| crystal | space group | method | result |
|---|---|---|---|
| LiS2Sb | C2/c, no. 15 | HSE | calculated E_g 0.17 eV |
| Cl2IK | R-3m, no. 166 | r²SCAN | calculated lowest direct bandgap 2.707 eV |
| Bi2GeO5 | Cmc2_1, no. 36 | r²SCAN+rVV10 | E_form -1.59 eV per atom |
| SnZr | Fm-3m, no. 225 | r²SCAN+rVV10 | crystal density 7.05 g/cm³; decomposition energy (negative if stable) 189 meV/atom; cohesive energy 5.14 eV per atom; DOS at E_F 0.24 per eV per atom |